{"formula": "MnOsP", "sg": "P-6, hexagonal", "xc": "r²SCAN", "total magnetization per formula unit [Bohr magnetons]": 0.00}
{"formula": "arsenious acid", "sg": "R-3, rhombohedral", "xc": "r2SCAN+rVV10", "magnetic moment [μB/formula unit]": 0.00}
{"formula": "Na5AgSb2S6", "sg": "Pm, monoclinic", "xc": "r²SCAN", "total spin moment [μB per formula unit]": 0.00}
{"formula": "In6Ga", "sg": "P2_1/c, monoclinic", "xc": "r²SCAN", "magnetic moment [μB per formula unit]": 0.00}
{"formula": "HfZrCoSi2", "sg": "I-4m2, tetragonal", "xc": "DFT-LDA", "remark": "another spin order may be lower", "total magnetic moment [μB/formula unit]": 0.71}
{"formula": "Li2HgOCl2", "sg": "Cmc2_1, orthorhombic", "xc": "r2SCAN+rVV10", "total magnetic moment [μB per formula unit]": 0.00}
{"formula": "Sr2NiH5", "sg": "I4mm", "xc": "r²SCAN", "total spin moment [μB/formula unit]": 0.00}
{"formula": "W3Fe5", "sg": "P4/mmm, tetragonal", "xc": "optB88-vdW", "remark": "another spin order may be lower", "total spin moment per formula unit [μB]": 8.98}
{"formula": "Li2PdH2", "sg": "I4/mmm, tetragonal", "xc": "r²SCAN", "net moment [μB/formula unit]": 0.00}
{"formula": "Fe3PdB2", "sg": "Fmm2, orthorhombic", "xc": "HSE", "magnetic moment per formula unit [μB]": 8.36}
{"formula": "B7C6N7", "sg": "R3m", "xc": "r²SCAN", "total spin moment per formula unit [μB]": 0.00}
{"formula": "Mo3As2Te2", "sg": "R3m", "xc": "r2SCAN+rVV10", "net magnetic moment [μB per formula unit]": 0.00}
{"formula": "Ti2NbSi", "sg": "P4_2/n, tetragonal", "xc": "r²SCAN", "remark": "the magnetic order is undecided", "total magnetic moment [μB per formula unit]": 0.00}
{"formula": "Gd2Ag2Zn", "sg": "P4/mbm, tetragonal", "xc": "r²SCAN", "net magnetic moment [μB/formula unit]": 16.19}
{"formula": "Co2Pt2Cu", "sg": "Imm2", "xc": "r²SCAN", "remark": "another spin order may be lower", "total magnetic moment [μB/formula unit]": 4.50}
{"formula": "Pa2SnN2", "sg": "I4/mmm, tetragonal", "xc": "r²SCAN", "total magnetic moment [μB/formula unit]": 0.00}
{"formula": "Zr9Ta7N24", "sg": "R3, rhombohedral", "xc": "r²SCAN", "net moment [μB/formula unit]": 0.00}
{"formula": "GaGe2Si2As", "sg": "P212121", "xc": "r2SCANh", "total magnetic moment [μB/formula unit]": 0.00}
{"formula": "Zr2GaSi", "sg": "Amm2, orthorhombic", "xc": "r²SCAN", "magnetic moment per formula unit [μB]": 0.00}
{"formula": "IrMoO4", "sg": "Cmmm, orthorhombic", "xc": "GGA-PBE", "remark": "not the ground state", "magnetic moment per formula unit [μB]": 1.00}
{"formula": "CrCdSTe", "sg": "P3m1, trigonal", "xc": "GGA-PBE", "remark": "another spin order may be lower", "magnetic moment per formula unit [μB]": 3.50}
{"formula": "Hg3(BF4)2F4", "sg": "P6_3, hexagonal", "xc": "HSE06+D3", "total magnetic moment [μB per formula unit]": 0.00}
{"formula": "MgMnB24C4", "sg": "Imm2", "xc": "r²SCAN", "magnetic moment per formula unit [μB]": 0.00}
{"formula": "lithium monosilicide", "sg": "I4_1/a, tetragonal", "xc": "r2SCAN+rVV10", "M_tot [μB per formula unit]": 0.00}